Simulation summary

Formula	Theory	Remark	Vibrational entropy at room temperature [k_B per atom]	Zero-point energy (ZPE) [meV/atom]
non-crystalline Ge₁₃S₄₉Se₂₇Te₁₁	r2SCAN+rVV10	a learned potential made the glass	4.50	34.4
non-crystalline Al₀.₃₄Ti₀.₁₃Te₀.₅₃O₁.₈₃	r2SCAN+rVV10	a learned potential made the glass	2.38	72.6
amorphous Si45Al41Zr14 oxide	r2SCAN+rVV10	a learned potential made the glass	1.76	94.1
amorphous Hf74Al17Si9 oxide	r2SCAN+rVV10	a learned potential made the glass	2.24	74.5
non-crystalline Zn₀.₅₈Sn₀.₃₁Mg₀.₁₁O₁.₃₁	r2SCAN+rVV10	a learned potential made the glass	2.59	62.9
amorphous Al73La16Ti11 oxide	r2SCAN+rVV10	a learned potential made the glass	1.86	82.9
non-crystalline Ti₀.₈₄Pb₀.₀₈W₀.₀₈O₂	r2SCAN+rVV10	a learned potential made the glass	2.23	72.9
non-crystalline Sb₂₄Se₃₂Te₄₄	r2SCAN+rVV10	a learned potential made the glass	5.86	18.8
amorphous Zr64Lu18La13Hf5 oxide	r2SCAN+rVV10	a learned potential made the glass	2.49	64.0
non-crystalline Ge₃₃In₁₁Te₅₆	r2SCAN+rVV10	a learned potential made the glass	5.62	20.0
non-crystalline Sn₀.₅₆Mg₀.₂₃Zn₀.₁₆W₀.₀₅O₁.₆₆	r2SCAN+rVV10	a learned potential made the glass	2.37	68.3
amorphous Zn70Zr22In8 oxide	r2SCAN+rVV10	a learned potential made the glass	2.74	59.5